First-principles data

Cu4 La1 Zn8 [I4/mmm, No. 139] by r2SCAN meta-GGA => worst-axis ρ0λ 14.2 ×10⁻¹⁶ Ω m²
Ti2MnFeIr2Al2 [P-4m2] by r2SCAN meta-GGA => worst-axis ρ0λ 20.0 ×10⁻¹⁶ Ω m², spin polarization of the current 24 %